Calculated properties

| formula | symmetry | method | remark | result |
|---|---|---|---|---|
| V3Rh/H-terminated diamond (100) metal-semiconductor junction | - | r²SCAN with HSE06 band edges | this method failed its lab check | n-type Schottky barrier 4.15 eV; p-type Schottky barrier 1.15 eV |
| PuBa2N3 | No. 63 | DFT (r2SCAN) | - | E_hull 2 meV per atom; cohesion energy 4.63 eV per atom; mass density 7.45 g/cm³; ΔEf with SOC -1.069 eV per atom |